InScN2 (indium scandium nitride) [P3m1] by r²SCAN => unit cell volume 118.9 Å³, number of atoms in the cell 8
YAuO2 (yttrium gold oxide) [P63/mmc] by PBEsol => cell volume V (8 atoms) 129.3 Å³